Computed values

MnPt<sub>2</sub> (space group I4<sub>1</sub>/amd); DFT-r2SCAN; electric field gradient V<sub>zz</sub> at Mn: -1.45 ×10²¹ V/m²; (V<sub>xx</sub> − V<sub>yy</sub>)/V<sub>zz</sub> at the Mn site: 0.53; Mn quadrupolar coupling constant C<sub>Q</sub> (absolute value): 11.6 MHz; highest-frequency Mn NQR line: 3.32 MHz
EuOsRhSi<sub>2</sub> (space group I-4m2); DFT-r2SCAN; electric field gradient V<sub>zz</sub> at Eu: -14.8 ×10²¹ V/m²; (V<sub>xx</sub> − V<sub>yy</sub>)/V<sub>zz</sub> at the Eu site: 0.00; Eu quadrupolar coupling constant C<sub>Q</sub> (absolute value): 323 MHz; highest-frequency Eu NQR line: 96.9 MHz; electric field gradient V<sub>zz</sub> at Rh: 4.85 ×10²¹ V/m²; (V<sub>xx</sub> − V<sub>yy</sub>)/V<sub>zz</sub> at the Rh site: 0.00
KNaPb<sub>2</sub>F<sub>6</sub> (space group P2<sub>1</sub>/c); DFT-r2SCAN; electric field gradient V<sub>zz</sub> at K: -3.59 ×10²¹ V/m²; (V<sub>xx</sub> − V<sub>yy</sub>)/V<sub>zz</sub> at the K site: 0.15; K quadrupolar coupling constant C<sub>Q</sub> (absolute value): 5.24 MHz; highest-frequency K NQR line: 2.63 MHz; electric field gradient V<sub>zz</sub> at Na: -0.84 ×10²¹ V/m²; (V<sub>xx</sub> − V<sub>yy</sub>)/V<sub>zz</sub> at the Na site: 0.65
ScRh<sub>2</sub>Ge (space group I4/mmm); DFT-r2SCAN; electric field gradient V<sub>zz</sub> at Ge: -0.39 ×10²¹ V/m²; (V<sub>xx</sub> − V<sub>yy</sub>)/V<sub>zz</sub> at the Ge site: 0.00; Ge quadrupolar coupling constant C<sub>Q</sub> (absolute value): 1.87 MHz; highest-frequency Ge NQR line: 0.311 MHz
CuCdPdO4 (space group Imma); r2SCAN+U; electric field gradient V<sub>zz</sub> at Cu: -14.6 ×10²¹ V/m²; (V<sub>xx</sub> − V<sub>yy</sub>)/V<sub>zz</sub> at the Cu site: 0.20; Cu quadrupolar coupling constant C<sub>Q</sub> (absolute value): 77.8 MHz; highest-frequency Cu NQR line: 39.1 MHz; electric field gradient V<sub>zz</sub> at Cd: -4.21 ×10²¹ V/m²; (V<sub>xx</sub> − V<sub>yy</sub>)/V<sub>zz</sub> at the Cd site: 0.55
Tl<sub>2</sub>VBr<sub>4</sub>F<sub>2</sub> (space group I4/mmm); r2SCAN+U+rVV10; electric field gradient V<sub>zz</sub> at Tl: -2.59 ×10²¹ V/m²; (V<sub>xx</sub> − V<sub>yy</sub>)/V<sub>zz</sub> at the Tl site: 0.00; electric field gradient V<sub>zz</sub> at V: -3.65 ×10²¹ V/m²; (V<sub>xx</sub> − V<sub>yy</sub>)/V<sub>zz</sub> at the V site: 0.00; V quadrupolar coupling constant C<sub>Q</sub> (absolute value): 4.59 MHz; highest-frequency V NQR line: 0.984 MHz
C<sub>6</sub>H<sub>20</sub>FeN<sub>14</sub>O<sub>8</sub> (space group P-1); r2SCAN+rVV10; electric field gradient V<sub>zz</sub> at Fe: 17.7 ×10²¹ V/m²; (V<sub>xx</sub> − V<sub>yy</sub>)/V<sub>zz</sub> at the Fe site: 0.17
SrAg<sub>2</sub>MgF<sub>6</sub> (space group P2<sub>1</sub>/c); DFT-r2SCAN; electric field gradient V<sub>zz</sub> at Mg: -0.47 ×10²¹ V/m²; (V<sub>xx</sub> − V<sub>yy</sub>)/V<sub>zz</sub> at the Mg site: 0.90; Mg quadrupolar coupling constant C<sub>Q</sub> (absolute value): 2.26 MHz; highest-frequency Mg NQR line: 0.608 MHz